Simulation summary

When tetragonal Hf$_{2}$ZrNbO$_{8}$ in I$\bar{4}$2m is calculated with MACE-MPA-0 (machine-learned potential), the unit-cell volume is 273.1 Å³ and the number of atoms in the cell is 24. We ran DFT (r2SCAN) on Ca2FeMoO6 in P21/c and found that its unit cell volume is 228.8 Å³ and its number of formula units Z is 2. When tetragonal Ge$_{2}$BAs in I$\bar{4}$2d is calculated with DFT (r2SCAN), the unit cell volume is 286.6 Å³ and the number of formula units Z is 4. We ran PET-OMat-S (machine-learned potential) on cubic PtCd$_{2}$ in Fm$\bar{3}$m and found that its cell volume V is 270.2 Å³, its number of atoms in the cell is 12 and its volume per atom is 22.52 Å³. When rhombohedral Sn$_{3}$Ge$_{3}$Pb$_{2}$ in R3m is calculated with DFT-PBEsol, the volume of the conventional unit cell (hexagonal axes) is 761.2 Å³ and the number of formula units Z is 3. When tetragonal MnCoTiSi$_{2}$ in I$\bar{4}$m2 is calculated with DFT (r2SCAN) (remark: doubtful), the unit cell volume (10 atoms) is 134.6 Å³ and the volume per atom is 13.46 Å³. We ran DFT-PBEsol on orthorhombic MnRhNi$_{6}$ in Fmmm and found that its unit cell volume (32 atoms) is 355.2 Å³. When cubic Fe in Fm$\bar{3}$m is calculated with PET-OMat-S (machine-learned potential), the volume of the unit cell (4 atoms) is 41.32 Å³. We ran DFT (LDA) on Zn4TeSe3 in P-43m and found that its cell volume is 183.1 Å³, its number of formula units Z is 1 and its volume per atom is 22.89 Å³. When monoclinic La$_{2}$Y$_{2}$TeSe$_{3}$At$_{4}$ in Cm is calculated with HSE06+D3(BJ), the volume of the conventional unit cell is 859.0 Å³ and the number of formula units Z is 2. We ran r²SCAN+U on Na3NiIn2O6 in C2/m and found that its unit cell volume is 277.2 Å³ and its number of formula units Z is 2. We ran DFT-PBEsol on Al2TeS in Fmmm and found that its unit cell volume is 755.3 Å³, its number of formula units Z is 8 and its volume per atom is 23.60 Å³. When monoclinic PaGeO$_{4}$F in C2/m is calculated with DFT (r2SCAN), the volume of the conventional unit cell is 421.7 Å³ and the number of formula units Z is 4. When orthorhombic Ta$_{3}$VNi$_{2}$ in Fmm2 is calculated with DFT (r2SCAN), the unit cell volume is 355.0 Å³ and the number of atoms in the cell is 24. We ran PET-OMat-S (machine-learned potential) on Na₂ZnSnSTe₃ in No. 8 and found that its unit cell volume (Z = 2) is 542.3 Å³. We ran DFT-PBEsol on tetragonal LiIn$_{3}$P$_{2}$Te$_{2}$ in P$\bar{4}$m2 and found that its volume of the unit cell (8 atoms) is 227.5 Å³. When monoclinic YAl$_{3}$N$_{4}$ in C2/m is calculated with DFT-PBE, the unit cell volume (32 atoms) is 327.4 Å³ and the volume per atom is 10.23 Å³. We ran DFT (LDA) on monoclinic Ir$_{4}$Tl$_{4}$AlB in C2/m and found that its cell volume is 343.4 Å³ and its number of atoms in the cell is 20. When hexagonal Nb$_{3}$S$_{4}$ in P6$_{3}$/m is calculated with SevenNet-0 (machine-learned potential), the cell volume V is 276.4 Å³ and the number of formula units Z is 2. When PbZnSiSe4 in I-4 is calculated with DFT-PBEsol, the cell volume (Z = 2) is 394.2 Å³. We ran DFT (r2SCAN) on BaAg2AlSn in Imm2 and found that its unit cell volume (10 atoms) is 254.4 Å³. When monoclinic NaHg$_{2}$TaF$_{8}$ in P2/m is calculated with hybrid DFT (HSE06), the unit cell volume (12 atoms) is 255.7 Å³. We ran hybrid DFT (HSE06) on monoclinic Al$_{2}$In$_{4}$N$_{4}$SbP in Cm and found that its volume of the unit cell (24 atoms) is 420.2 Å³. When tetragonal Al$_{2}$WO$_{6}$ in P4$_{2}$/mnm is calculated with HSEsol, the unit cell volume (18 atoms) is 169.6 Å³. When Nb9Mn2Ge8 in Pnma is calculated with DFT (r2SCAN), the unit-cell volume (76 atoms) is 1247 Å³. We ran PBE+D3(BJ) on MgBr2 in C2/m and found that its conventional cell volume is 157.8 Å³ and its number of atoms in the cell is 6. We ran MACE-MPA-0 (machine-learned potential) on cubic SbRb$_{3}$ and found that its cell volume (Z = 4) is 684.6 Å³. When Y3Os4Fe4C6 in Fmmm is calculated with DFT-PBE, the volume of the conventional unit cell is 826.9 Å³ and the number of atoms in the cell is 68. When tetragonal RhPt$_{2}$Ni$_{2}$Al$_{5}$ in P4/mmm is calculated with r²SCAN+rVV10, the volume of the unit cell (10 atoms) is 130.3 Å³. We ran r²SCAN+SOC on TiZn2 in P-62m and found that its unit cell volume is 132.9 Å³, its number of formula units Z is 3 and its volume per atom is 14.76 Å³. We ran B3LYP on rhombohedral KLuO$_{2}$ in R$\bar{3}$m and found that its unit cell volume (hexagonal axes, 12 atoms) is 189.1 Å³. We ran DFT-PBEsol on MgCd3S2Se2 in Fmm2 and found that its cell volume V is 825.8 Å³ and its number of atoms in the cell is 32.